Calculated properties

[r2SCAN+rVV10] trigonal Mg3Bi2: mean atomic volume = 28 Å^3/atom
[DFT (PBEsol)] alpha-LiMgP: mean atomic volume = 18 Å^3/atom